First-principles data

Calculations on BaCaNi (P2₁/m) with r2SCAN+rVV10 yield a Drude plasma frequency of 1.88 eV, an rms Fermi velocity ⟨v_F²⟩^(1/2) of 2.89 ×10⁵ m/s, a product of resistivity and mean free path of 44.4 ×10⁻¹⁶ Ω m², a lowest Drude plasma frequency of 1.76 eV, a max. plasma freq. of 2.02 eV and a best-axis ρλ of 38.5 ×10⁻¹⁶ Ω m².

Calculations on ZnAl₂GeN₄ (I4̄2m) with HSEsol yield a mean atomic volume of 11 Å^3/atom.

With r2SCAN+rVV10, we obtain for ZnWO₄(010) with a CuPd(110) overlayer an interfacial distance of 2.13 Å.

With DFT-r2SCAN, we obtain for Rb2LiScH6 (Fm-3m) a volumetric mass density of 2.50 g/cm3 and an atomization energy per atom of 2.49 eV/atom.

Calculations on LiPa3O8 (C2) with DFT-r2SCAN yield a volumetric mass density of 8.88 g/cm3, an energy relative to competing phases of 5 meV atom⁻¹ and an atomization energy per atom of 7.31 eV/atom.

Calculations on La₃Co₂Ga₃ (C2/m) with DFT-r2SCAN (remark: metallic, and in good metals electrons carry most of the heat) yield a ratio of bulk modulus to shear modulus of 2.10, a longitudinal sound velocity of 3.91 km/s, a transverse elastic wave velocity vt of 2.11 km/s, a Debye sound velocity vD of 2.36 km/s, a Debye temp. of 251 K and a minimum lattice thermal conductivity of 0.58 W m⁻¹ K⁻¹.

Calculations on Cs₄Hf₂OF₁₂ (P1) with r2SCAN+rVV10 yield an enthalpy of formation of -3.4 eV/atom.

Calculations on Sc₂RuGe (P4/mmm) with DFT-r2SCAN yield a ρ × λ (worst axis) of 23.6 ×10⁻¹⁶ Ω m².

Calculations on GeSbS (Pnna) (temp. 600 K) with r2SCAN+rVV10 yield a grain-interior phonon thermal conductivity parallel to a at 100 nm grain size of 1.1 W m⁻¹ K⁻¹, a phonon thermal conductivity in the b direction inside one 100 nm grain of 1.1 W m⁻¹ K⁻¹ and a c-axis lattice thermal conductivity of a single 100 nm grain of 0.22 W m⁻¹ K⁻¹.

With r2SCAN + SOC, we obtain for holes in Cu2MgSnSe4 (I-4) (remark: The undoped crystal's own electrons and holes change the coefficient by 10 μV/K or more up to 10¹⁸ per cm³ at 300 K, up to 10¹⁹ at 600 K and up to 10²⁰ at 900 K, and the second set's often at heavier doping and lower temperature too. Those values, of which some even have their sign reversed, hang on the gap, and on giving electrons and holes the same relaxation time. r2SCAN usually makes a gap too narrow. HSE06 gives these bands a gap of 0.93 eV) a S at carrier concentration 1e+18 cm⁻³ and T = 900 K of -118 μV/K, a S at carrier concentration 1e+19 cm⁻³ and T = 900 K of -26 μV/K, a S at carrier concentration 1e+20 cm⁻³ and T = 900 K of 312 μV/K and a S at carrier concentration 1e+21 cm⁻³ and T = 900 K of 175 μV/K.

With DFT-r2SCAN, we obtain for Sc₄BBi₂ (I4/mmm) an average QTAIM charge of Sc of 1.49 e, an average QTAIM charge of B of -2.40 e and an average QTAIM charge of Bi of -1.77 e.

With DFT-r2SCAN, we obtain for K2(N3)Cl (P4/mbm) a first-neighbor distance r(N–N) of 1.17 Å, a minimum potassium–nitrogen bond distance d_min of 2.90 Å and a minimum potassium–chlorine bond distance d_min of 3.38 Å.

Calculations on Be₄ZnS₅ (I4̄m2) with mBEEF yield a me* of 0.45 m0.

With r2SCAN+rVV10, we obtain for CaLa₂Bi₃ (Immm) a G-modulus of 15.1 GPa, a modulus of elasticity of 40.7 GPa, a ν of 0.35, a volumetric mass density of 7.32 g/cm3, a bulk modulus B of 45.7 GPa and an elastic anisotropy (universal index) of 5.9.

Calculations on Mg₂RuGa₆ (P3̄m1) with DFT-r2SCAN yield a reflectivity at 450 nm of 61 %, a reflectivity at 550 nm of 56 %, a reflectivity at 633 nm of 57 % and a reflectivity at 650 nm of 58 %.

Calculations on MoIr₅ (P2/m) with DFT-r2SCAN yield a N(E) within ~0.4 eV of EF of 0.655 states/eV per atom.

With r2SCAN+U+rVV10, we obtain for Cu2PuI8 (C2/m) an absolute value of the spin moment μS at the Pu site (SOC included) of 4.19 Bohr magnetons.

Calculations on Na2ZrSe3 (C2/m) with DFT-r2SCAN yield a B0 of 39 GPa.

Calculations on C14H10N2NiO4S4 (P-1) with r2SCAN+rVV10 yield a VB1–VB2 splitting of 0.09 eV.

Calculations on the cubic BaZrO₃(100)/orthorhombic MoO₃(100) heterointerface with r2SCAN+rVV10 with HSE06 band edges yield a VBO (film − the substrate) of 1.97 eV and a CBO (film − the substrate) of 3.44 eV.

Calculations on Cs₂LiRuCl₆ (P3̄m1) with r2SCAN+rVV10 yield a mean on-site force constant Φii of Cs of 28 N/m, a mean on-site force constant Φii of Li of 30 N/m, a mean on-site force constant Φii of Ru of 285 N/m and a mean on-site force constant Φii of Cl of 75 N/m.

With DFT-r2SCAN, we obtain for LaGe₂NbO₈ (I4̄) a lowest ω_opt(Γ) (< 0 if imaginary) of 67.34 cm-1, a directionally averaged lattice thermal conductivity κL at 300 K of 2.529 W m⁻¹ K⁻¹, a phonon thermal conductivity perpendicular to the c-axis at 300 K of 2.913 W m⁻¹ K⁻¹, a lattice thermal conductivity parallel to c (300 K) of 1.761 W m⁻¹ K⁻¹ and an orientation-averaged phonon thermal conductivity at 300 K for isotopically pure material of 2.533 W m⁻¹ K⁻¹.

Calculations on Ba₂MgS₂Br₂ (I4/mmm) ((001) plane strained biaxially by +3.6%) with MS-PBEl yield a mean atomic volume of 32 Å^3/atom.

With LAK, we obtain for Zr6GaGe (P-6m2) (remark: doubtful: it includes the strain energy of another functional's geometry) an enthalpy of formation of -0.3 eV/atom.

Calculations on Ca₃Mn₂Si₃O₁₂ (I4₁/a) (temp. 300 K) with r2SCAN+U yield an upper cut-off frequency enclosing 50% of the integrated spectral thermal conductivity κ(ω) for 100 nm grains of 95 cm-1 and an upper cut-off frequency enclosing 90% of the integrated spectral thermal conductivity κ(ω) for 100 nm grains of 286 cm-1.

Calculations on V_Si in Ru₃Al₂Si₃ (P1̄) (Wyck. 2i, x/a = 0.27, y/b = 0.03, z/c = 0.52) with DD-RSH-CAM yield a (0/−) thermodynamic transition level above the valence band edge of 0.00 eV, a (0/−) thermodynamic transition level below the conduction band edge of 0.42 eV, a (−/2−) thermodynamic transition level above the valence band edge of 0.00 eV, a (−/2−) thermodynamic transition level below the conduction band edge of 0.42 eV, a (2−/3−) thermodynamic transition level above the valence band edge of 0.02 eV and a (2−/3−) thermodynamic transition level below the conduction band edge of 0.40 eV.

Calculations on La₂In₃Ge₂ (C2/m) with DFT-r2SCAN yield a magnitude of e²qQ/h at the Ge site of 31.5 MHz and a highest ν_NQR(Ge) of 5.04 MHz.

With DFT-r2SCAN, we obtain for Ba₆Cr₃O₁₄ (P3) a N(E) within ~0.4 eV of EF of 0.326 states/eV per atom, a spin polarization near the Fermi level of 98.96 % and a largest on-site spin moment of 1.246 Bohr magnetons.

Calculations on NaMgLaAg (F4̄3m) with DFT-PBEsol yield a lowest ω_opt(Γ) (< 0 if imaginary) of 70.70 cm-1.

Calculations on NaInGa2Cl8 (P-3) with r2SCAN+rVV10 yield a ⟨V_Bader⟩(Na) of 9.0 Å^3, a ⟨V_Bader⟩(In) of 32.7 Å^3, a ⟨V_Bader⟩(Ga) of 10.8 Å^3 and a ⟨V_Bader⟩(Cl) of 31.7 Å^3.

Calculations on TiGeO₃ (R3̄) with DFT-r2SCAN yield an enthalpy of formation of -2.4 eV/atom.

With DFT-HSE06, we obtain for a nearest-neighbor C_O–Cuᵢ pair in monoclinic hafnium oxide (P2₁/c) (remark: the host may rearrange around C_O–Cu_i(-3); a level of C_O–Cu_i may be missing) a metastable (2−/3−) thermodynamic transition level above the valence band edge of 5.09 eV and a metastable (2−/3−) thermodynamic transition level below the conduction band edge of 0.59 eV.